DFT results

Q: What does r2SCAN give for zinc tetrafluoroberyllate [Cmcm, no. 63]?
A: The volume of the unit cell is 262.1 Å³ and the number of atoms in the cell is 24.

Q: What does revPBE give for indium scandium aluminum antimonide (InScAl₂Sb₄) [Pmm2, no. 25]?
A: The cell volume (Z = 1) is 272.8 Å³.

Q: What does r²SCAN+rVV10 give for Na3GdBr6 [R-3]?
A: The cell volume (hexagonal axes) is 919.8 Å³ and the number of atoms in the cell is 30.

Task: estimate the rVV10 result for tantalum zirconium sulfide (TaZrS₄) [P6̄m2, no. 187].
Answer: unit-cell volume (Z = 1) 128.9 Å³